First-principles data

## Sb2STe2 [P2/m]
HSE06+D3 results
unit-cell volume: 298.4 Å³
number of formula units Z: 2

## ZrSSe [Pmn2₁, No. 31]
PET-OMat-S+D3(BJ) (machine-learned potential) results
unit-cell volume: 281.8 Å³
number of formula units Z: 4

## BaYTe₂ [P4/mmm, No. 123]
PBEsol results
unit-cell volume: 136.4 Å³
number of atoms in the cell: 4
volume per atom: 34.11 Å³

## V₇Zn [I4/mmm, No. 139]
LDA results
unit-cell volume (Z = 2): 202.4 Å³

## Sc₂Ag₂SnS₆ [C2/m, No. 12]
PBEsol results
unit-cell volume (22 atoms): 443.1 Å³

## MnFeCo₂ [Fm-3m, No. 225]
r2SCAN results
unit-cell volume: 184.0 Å³
number of formula units Z: 4

## C49 ZrSi₂
OFR2 results
unit-cell volume: 198.7 Å³
number of atoms in the cell: 12

## CuZnO₂ [P-4m2, No. 115]
SevenNet-l3i5 (machine-learned potential) results
unit-cell volume (Z = 1): 48.43 Å³
volume per atom: 12.11 Å³

## TiNb₂C [Cmmm, No. 65]
r2SCAN results
unit-cell volume (8 atoms): 121.0 Å³

## CsHgTe [Immm, No. 71]
r²SCAN+rVV10 results
unit-cell volume: 479.2 Å³
number of atoms in the cell: 12

## SnGeSi6 [P-42m]
GFN1-xTB (tight binding) results
unit-cell volume: 186.4 Å³
number of atoms in the cell: 8

## CsB₃O₅ [P4₁2₁2, No. 92]
r2SCAN results
unit-cell volume (36 atoms): 565.2 Å³

## Heusler HfPd₂Sn
r2SCAN results
unit-cell volume: 282.2 Å³
number of atoms in the cell: 16

## Cu₂CdSiTe₂S₂ [Fmm2, No. 42]
r2SCAN results
unit-cell volume (Z = 4): 745.5 Å³

## LiP [P2₁/c, No. 14]
r2SCAN results
unit-cell volume (16 atoms): 250.6 Å³
volume per atom: 15.66 Å³

## ZrRhGa [P-62m]
r2SCAN results
unit-cell volume (Z = 3): 152.4 Å³
volume per atom: 16.93 Å³

## CaZn2Ga2 [I4/mmm]
r2SCAN results
unit-cell volume: 188.1 Å³
number of atoms in the cell: 10
volume per atom: 18.81 Å³

## MoNbN₂ [P4/mmm, No. 123]
PBEsol results
unit-cell volume (4 atoms): 40.77 Å³
volume per atom: 10.19 Å³

## AgF₄ [I4/mmm, No. 139]
PBE results
unit-cell volume (10 atoms): 156.7 Å³

## HfSiO₄ [I4₁/amd, No. 141]
HSE06 results
unit-cell volume: 259.0 Å³
number of atoms in the cell: 24

## Mg₃Zr₄ [I4/mmm, No. 139]
SOGGA11 results
unit-cell volume (14 atoms): 336.0 Å³
volume per atom: 24.00 Å³

## AlNb₂Mo [Immm, No. 71]
PBEsol results
unit-cell volume (8 atoms): 131.8 Å³

## Na₄PuSb₃Te₈ [R-3m, No. 166]
r²SCAN+rVV10 results
unit-cell volume (hexagonal axes): 1512 Å³
number of formula units Z: 3
volume per atom: 31.50 Å³

## Sc₂Cu₂P₃ [C2/m, No. 12]
r2SCAN results
unit-cell volume: 444.9 Å³
number of formula units Z: 4

## CaRh3Si2 [P6/mmm]
r2SCAN results
unit-cell volume (Z = 1): 96.54 Å³

## AgAuCdSiS4 [I-4]
PET-OMat-S (machine-learned potential) results
unit-cell volume (Z = 2): 361.5 Å³

## HfSiC₂ [P3m1, No. 156]
SevenNet-0 (machine-learned potential) results
unit-cell volume: 51.61 Å³
number of formula units Z: 1
volume per atom: 12.90 Å³

## Rb₂Zn₅As₄ [Cmcm, No. 63]
r2SCAN results
unit-cell volume: 972.0 Å³
number of atoms in the cell: 44

## Nd2Sc2Mn4Ge7 [Fmm2]
PBE results
unit-cell volume (Z = 8): 2123 Å³

## Tm₂O₂(CN₂) [P-3m1, No. 164]
r2SCAN results
unit-cell volume: 92.19 Å³
number of atoms in the cell: 7
volume per atom: 13.17 Å³

## Ba3Cu2Ga4 [P-6m2]
r2SCAN results
unit-cell volume: 493.6 Å³
number of atoms in the cell: 18

## AgPN₂ [I-42d, No. 122]
GAM results
unit-cell volume: 183.9 Å³
number of atoms in the cell: 16
volume per atom: 11.49 Å³